Simulation summary

compound, space group, functional, result
Cd4TeSe3, "P-43m, cubic", PET-OMAD-S (machine-learned potential), volume of the conventional unit cell 236.8 Å³; number of formula units Z 1
ZnRh2Mo, "I4/mmm, tetragonal", WC, volume of the unit cell (Z = 2) 111.5 Å³
Ga2Ba3GeSi, "C2/c, monoclinic", DFT-PBEsol, cell volume 840.0 Å³; number of formula units Z 4; volume per atom 30.00 Å³
PuLiH2Cl8, "P-1, triclinic", r2SCAN+rVV10, conventional cell volume 278.0 Å³; number of formula units Z 1; volume per atom 23.17 Å³